Calculated properties

W5Ni2Rh3Ir6 in Pm / r2SCAN / conventional cell volume: 225.4 Å³ / number of formula units Z: 1 / volume per atom: 14.09 Å³